* cubic FNSi2Sr6 (Fm-3m), n-type conduction: HSE06 with spin–orbit coupling Seebeck coefficient at 600 K (doping 1e+18 per cm³) -296 μV/K, Seebeck coefficient at 600 K (doping 1e+19 per cm³) -244 μV/K, Seebeck coefficient at 600 K (doping 1e+20 per cm³) -102 μV/K